{"compound": "HfLa₂O₅", "space_group": "C2/c", "system": "at T = 300 K", "method": "DFT (r2SCAN)", "wavenumber below which vibrational modes carry 50% of the heat current [cm⁻¹]": 51, "wavenumber below which vibrational modes carry 90% of the heat current [cm⁻¹]": 231}
{"compound": "Ta₂MgN₄", "space_group": "Cmcm", "system": "Zn interstitial defect (Znᵢ)", "method": "DFT (r2SCAN)", "binding energy of an extra zinc atom to the host lattice [eV]": -2.52, "single-Zn insertion potential [V]": -1.26, "ΔV on adding one Zn atom [Å^3]": 14.9, "change in total cell magnetisation on addition of one zinc atom [μB]": 0.00}